First-principles data

| Formula | Space group | Method | Result |
|---|---|---|---|
| CaIr2Ge2 | P4/nmm | r2SCAN | ΔE_hull 41 meV/atom; energy of cohesion 5.51 eV per atom; Fermi-level density of states 0.40 per eV per atom; bare Sommerfeld coefficient 4.70 mJ/(mol K²); crystal density 10.53 g/cc; ΔE_f with SOC -0.678 eV per atom |
| cubic SrCaInAl | F-43m | r2SCAN | ΔE_hull 105 meV/atom; energy of cohesion 2.81 eV per atom; Fermi-level density of states 0.50 per eV per atom; bare Sommerfeld coefficient 4.68 mJ/(mol K²); crystal density 3.79 g/cc |
| tetragonal Sc2Pd9Au | P4/mmm | r2SCAN | ΔE_hull 18 meV/atom; energy of cohesion 4.64 eV per atom; Fermi-level density of states 0.87 per eV per atom; bare Sommerfeld coefficient 24.7 mJ/(mol K²); crystal density 11 g/cc; ΔE_f with SOC -0.603 eV per atom |
| tetragonal BaGaAsF | P4/nmm | r2SCAN | ΔE_hull 93 meV/atom; energy of cohesion 4.14 eV per atom; Fermi-level density of states 0.16 per eV per atom; bare Sommerfeld coefficient 1.56 mJ/(mol K²); crystal density 5.56 g/cc |
| tetragonal Y2IrAu | P4/mmm | r2SCAN | ΔE_hull 13 meV/atom; energy of cohesion 5.60 eV per atom; Fermi-level density of states 0.53 per eV per atom; bare Sommerfeld coefficient 5.04 mJ/(mol K²); crystal density 10.95 g/cc; ΔE_f with SOC -0.897 eV per atom |
| tetragonal CuAuTe2 | I-42d | r2SCAN+rVV10 | ΔE_hull 96 meV/atom; energy of cohesion 3.22 eV per atom; Fermi-level density of states 0.67 per eV per atom; bare Sommerfeld coefficient 6.28 mJ/(mol K²); crystal density 8.01 g/cc; ΔE_f with SOC 0.020 eV per atom |
| trigonal Bi2Sn5S8 | P-3m1 | r2SCAN+rVV10 | ΔE_hull 72 meV/atom; energy of cohesion 3.56 eV per atom; Fermi-level density of states 0.01 per eV per atom; bare Sommerfeld coefficient 0.3 mJ/(mol K²); crystal density 5.65 g/cc; ΔE_f with SOC -0.381 eV per atom |
| monoclinic Hg2MoF5 | C2/m | r2SCAN+U | ΔE_hull 101 meV/atom; Fermi-level density of states 0.18 per eV per atom; bare Sommerfeld coefficient 3.44 mJ/(mol K²); crystal density 6.66 g/cc; ΔE_f with SOC -1.969 eV per atom |